Calculated properties

According to DFT-r2SCAN, a random mixed crystal of B₀.₈₆₇Ni₀.₁₃₃As (F4̄3m) has an E_mix of 59.8 meV/atom, an Ω (regular solution model) of 1.035 eV per shared site, a density of 5.40 g/cm³ and a relative volume deviation from Vegard's law of -0.3 %.